Calculated properties

r2SCAN+U gives MnGaAlO4 [Cmcm] a number of 3d electrons per manganese atom in filled states of 5.2, a centroid of the occupied Mn 3d PDOS (E_VBM = 0) of -2.36 eV, a number of 4s electrons per gallium atom in filled states of 0.5, a centroid of the occupied Ga 4s PDOS (E_VBM = 0) of -7.03 eV, a number of 4p electrons per gallium atom in filled states of 0.8 and a centroid of the occupied Ga 4p PDOS (E_VBM = 0) of -5.00 eV.
r2SCAN+rVV10 gives CsRbGeSeS2 [C2/m] a number of 4p electrons per germanium atom in filled states of 2.2, a number of 4p electrons per selenium atom in filled states of 4.9, a centroid of the occupied Se 4p PDOS (E_VBM = 0) of -0.99 eV, a number of 3p electrons per sulfur atom in filled states of 4.8 and a centroid of the occupied S 3p PDOS (E_VBM = 0) of -1.78 eV.
r2SCAN+rVV10 gives Cs2LaInBr6 [P21/c] a number of 5p electrons per cesium atom in filled states of 6.0, a centroid of the occupied Cs 5p PDOS (E_VBM = 0) of -7.71 eV, a number of 5d electrons per lanthanum atom in filled states of 1.7, a number of 4f electrons per lanthanum atom in filled states of 0.2, a centroid of the occupied La 4f PDOS (E_VBM = 0) of -1.89 eV and a number of 5s electrons per indium atom in filled states of 1.9.
r2SCAN gives Sr4AuN [I41/a] a number of 5d electrons per gold atom in filled states of 9.9, an Au 5d-band center vs. EF (occupied states) of -4.56 eV, a number of 2p electrons per nitrogen atom in filled states of 4.8 and a N 2p-band center vs. EF (occupied states) of -2.27 eV.
r2SCAN+rVV10 gives Cs2MgHg2Te4 [C2/m] a number of 5p electrons per tellurium atom in filled states of 5.1 and a centroid of the occupied Te 5p PDOS (E_VBM = 0) of -1.79 eV.
r2SCAN predicts that Pb2As3O6Br [P21/m] has a number of 6s electrons per lead atom in filled states of 1.9, a centroid of the occupied Pb 6s PDOS (E_VBM = 0) of -5.63 eV, a number of 6p electrons per lead atom in filled states of 1.0, a centroid of the occupied Pb 6p PDOS (E_VBM = 0) of -2.86 eV, a number of 4s electrons per arsenic atom in filled states of 1.4 and a centroid of the occupied As 4s PDOS (E_VBM = 0) of -7.07 eV.
r2SCAN predicts that Zr2PdGa3 [Cm] has a number of 4p electrons per gallium atom in filled states of 2.3 and a Ga 4p-band center vs. EF (occupied states) of -3.13 eV.
r2SCAN gives Y4Ni3Pt [Pmm2] a number of 4d electrons per yttrium atom in filled states of 2.1, an Y 4d-band center vs. EF (occupied states) of -2.14 eV, a number of 3d electrons per nickel atom in filled states of 8.9, a Ni 3d-band center vs. EF (occupied states) of -1.73 eV, a number of 5d electrons per platinum atom in filled states of 9.0 and a Pt 5d-band center vs. EF (occupied states) of -3.80 eV.
r2SCAN+rVV10 gives Cs2KInCl5 [Cmc21] a number of 5p electrons per indium atom in filled states of 1.1, a number of 3p electrons per chlorine atom in filled states of 5.6 and a Cl 3p-band center vs. EF (occupied states) of -3.54 eV.
r2SCAN gives Fe5RhIr2 [I4/mmm] a number of 3d electrons per iron atom in filled states of 6.5, a Fe 3d-band center vs. EF (occupied states) of -3.42 eV, a number of 4d electrons per rhodium atom in filled states of 8.4, a Rh 4d-band center vs. EF (occupied states) of -3.35 eV, a number of 5d electrons per iridium atom in filled states of 8.1 and an Ir 5d-band center vs. EF (occupied states) of -3.52 eV.
r2SCAN predicts that La2PdCuGe2 [P-6m2] has a number of 3d electrons per copper atom in filled states of 9.7, a Cu 3d-band center vs. EF (occupied states) of -2.91 eV, a number of 4s electrons per germanium atom in filled states of 1.4, a Ge 4s-band center vs. EF (occupied states) of -8.27 eV, a number of 4p electrons per germanium atom in filled states of 3.2 and a Ge 4p-band center vs. EF (occupied states) of -1.95 eV.
r2SCAN gives Cs3RbZn2Sn2 [Pm] a number of 5p electrons per cesium atom in filled states of 6.0, a centroid of the occupied Cs 5p PDOS (E_VBM = 0) of -10.23 eV, a number of 4p electrons per rubidium atom in filled states of 6.0, a centroid of the occupied Rb 4p PDOS (E_VBM = 0) of -12.81 eV, a number of 3d electrons per zinc atom in filled states of 10 and a centroid of the occupied Zn 3d PDOS (E_VBM = 0) of -7.12 eV.